Ga2Sb2Te5 (space group C2/m) by rev-vdW-DF2 → conventional cell volume 535.7 Å³, number of formula units Z 2
Cd3Pb2STe4 (space group R3m, No. 160) by r²SCANh+SOC → volume of the conventional unit cell (hexagonal axes) 1107 Å³, number of atoms in the cell 30, volume per atom 36.90 Å³
Zr2Pd2LiAg intermetallic (space group Amm2, No. 38) by WC → volume of the unit cell (Z = 2) 207.2 Å³, volume per atom 17.27 Å³
lead cadmium telluride Pb7CdTe8 (space group Pmmm, No. 47) by GFN1-xTB (tight binding) → cell volume V 482.9 Å³, number of atoms in the cell 16
magnesium copper oxide MgCu2O3 (space group P3m1, No. 156) by RPBE → conventional cell volume 149.6 Å³, number of formula units Z 2
ZnAl4Sb4S (space group R3m, No. 160) by HSE06 → cell volume V (hexagonal axes) 830.2 Å³, number of atoms in the cell 30
Cu2PdCo4Pt intermetallic (space group P4/mmm, No. 123) by PBEsol → volume of the conventional unit cell 95.23 Å³, number of atoms in the cell 8
SiP (space group P-3m1) by LDA → unit cell volume 77.47 Å³, number of formula units Z 2
cadmium mercury selenide CdHgSe2 (space group Cm, No. 8) by Stillinger-Weber (force field) → conventional cell volume 446.6 Å³, number of formula units Z 4
LuZr3In2 intermetallic (space group P-3m1, No. 164) by PBEsol → volume of the unit cell (6 atoms) 134.3 Å³, volume per atom 22.38 Å³
In3Al2NSb4 (space group R3m, No. 160) by PBEsol → unit cell volume (hexagonal axes) 845.6 Å³, number of formula units Z 3
Ti2MoNbRu4 intermetallic (space group P4/mmm, No. 123) by rev-vdW-DF2 → volume of the unit cell 118.8 Å³, number of atoms in the cell 8, volume per atom 14.85 Å³